Computed values

Li2Cu2PuS4 [C2/m]; r2SCAN shifted to the HSE06 gap; refractive index for 589 nm light polarised at an angle of 19° to the a-axis: 2.41; index of refraction for b-polarized light (589 nm): 2.19; n (λ = 589 nm, E at 14° to c): 2.55
CsAgNpS3 [Cmcm]; r2SCAN+rVV10 shifted to the HSE06 gap; RI at 589 nm (along a): 3.02; index of refraction for b-polarized light (589 nm): 2.31; refractive index n in the crystallographic c direction at λ = 589 nm: 2.98
Cl1 Hg1 Po1 [C2/m, No. 12]; r2SCAN+rVV10 shifted to the HSE06 gap; n (λ = 589 nm, E at 28° to c): 2.86; refractive index for 589 nm light polarised at an angle of 34° to the a-axis: 3.36; index of refraction for b-polarized light (589 nm): 3.62
Ag2 O4 Pu1 [P2/m, No. 10]; r2SCAN shifted to the HSE06 gap; n (λ = 589 nm, E at 19° to c): 2.18; refractive index for 589 nm light polarised at an angle of 46° to the a-axis: 2.34; index of refraction for b-polarized light (589 nm): 3.54